Simulation summary

Within MACE-MPA-0 (machine-learned potential), Cu3Ag3O2 in P1 is found to have an average volume per atom of 13 Å^3/atom.

Ba8ZnGa2 in C2/m was studied in HSEsol, where its theoretical bandgap energy equals 0.0 eV.

Within r2SCAN+rVV10, bilayer YTe3 (remark: this method failed a lab check: work of separation) is found to have a work of adhesion (Wad) of 0.375 J/m2.

Within r2SCAN meta-GGA, B11 AgTi in P4/nmm is found to have a DOS at EF of 0.56 per eV per atom.

Within r2SCAN meta-GGA, CoNbTa in Fmmm is found to have a Ta 5d PDOS at EF (states/eV/Ta atom) of 0.72, a Nb 4d PDOS at EF (states/eV/Nb atom) of 0.83 and a Co 3d PDOS at EF (states/eV/Co atom) of 0.51.

Within r2SCAN + spin-orbit coupling, La2Be2GeO7 in P-421m is found to have a spin-splitting energy ΔE (VB) of 0.00 meV and a conduction-electron spin splitting of 0.00 meV.

MoCuO4 in P-1 was studied in r2SCAN+U, where its magnetization M equals 0.0 μB/atom.

IrMoZr2 in P4/mmm was studied in r2SCAN meta-GGA, where its R(450 nm) equals 56 %, its R(550 nm) equals 54 %, its R(633 nm) equals 55 % and its R(650 nm) equals 55 %.

Within r2SCAN meta-GGA, TlAlF4 in C2/c (at 300 K) is found to have a median group velocity of heat-carrying phonons along the direction of lowest thermal conductivity of 1.1 km s⁻¹ and a median phonon scattering time for heat-carrying modes in the direction of poorest heat conduction of 0.67 ps.

Within r2SCAN meta-GGA, PuK3Cs2O6 in C2/m is found to have a magnetization M of 0.1 μB/atom.

Within r2SCAN + spin-orbit coupling, BiAsSe3 in P2_1/m (remark: The undoped crystal's own electrons and holes change the coefficient by 10 μV/K or more up to 10¹⁹ per cm³ at 600 K and up to 10²⁰ at 900 K, and the second set's often at heavier doping and lower temperature too. Those values hang on the gap, and on giving electrons and holes the same relaxation time. r2SCAN usually makes a gap too narrow. HSE06 gives these bands a gap of 0.67 eV) is found to have an electrical conductivity per relaxation time σ/τ of the undoped material at 300 K of 0.00043 ×10¹⁸ per Ω m s, an electrical conductivity per relaxation time σ/τ of the undoped material at 600 K of 0.083 ×10¹⁸ per Ω m s and an electrical conductivity per relaxation time σ/τ of the undoped material at 900 K of 0.62 ×10¹⁸ per Ω m s.

Sc6SnAs2Te3 in C2/m was studied in r2SCAN meta-GGA, where its interband ε2 at 3 eV equals 10 and its interband ε2 at 5 eV equals 8.7.

Within r2SCAN meta-GGA, Zn6AuPd5 in Cmmm is found to have a CIE L* of 80, an a* (CIELAB colour) of 4, a b* (CIELAB color) of 11 and a CIE 1976 a,b chroma of 12.

FeSO3·3H2O in P21/c was studied in r2SCAN+U+rVV10, where its compression modulus equals 39 GPa.

MnAuO2 in C2/m was studied in r2SCAN meta-GGA (remark: not the ground state), where its frequency of the lowest Γ-point optical mode (negative values denote imaginary frequencies) equals 101.3 cm⁻¹.

Within r2SCAN+rVV10 with HSE06 band edges, the HfTe2–ML MoS2 interface (remark: this method failed a lab check: a barrier's change between two contacts, against spectra) is found to have an n-type barrier height of 0.696 eV and a p-type barrier height of 1.38 eV.

Within r2SCAN meta-GGA, ZnCu2Hf in P6_3/mmc is found to have a bulk resistivity times mean free path along the axis where the product is largest of 23.0 ×10⁻¹⁶ Ω m².

Zn2Y2GeSi in Pmmn was studied in r2SCAN meta-GGA, where its mean imaginary part of the interband dielectric function from 800 to 2500 nm equals 8.0.

Within r2SCAN+rVV10 shifted to the HSE06 gap, C26H39Cl2DyN2O4 in C2 is found to have a refractive index n at 32° from [100] (λ = 589 nm) of 1.62, a principal refractive index at 589 nm (axis inclined 27° to c) of 1.74 and a nb(589 nm) of 1.77.

Rb2CoPd2S4 in Fmmm was studied in r2SCAN+rVV10, where its splitting between the top valence band and the next same-spin band equals 0.26 eV.

PtZrHfS6 in P3m1 (+2.25% isotropic strain within the (0001) plane) was studied in PET-OMAD-S+D3(BJ) (machine-learned potential), where its frequency of the lowest Γ-point optical mode (negative values denote imaginary frequencies) equals 34.26 cm⁻¹.

La6GeSe3S2 in C2/m was studied in r2SCAN+rVV10, where its real relative permittivity (n² − k²) at 633 nm equals 1.1 and its imaginary part of the dielectric function at 633 nm equals 4.9.

CeRhIn5 in P4/mmm was studied in optB88-vdW, where its average volume per atom equals 24 Å^3/atom.

Within DFT-LDA, GaSc2Te in P6_3/mmc is found to have an E_form of -0.8 eV per atom.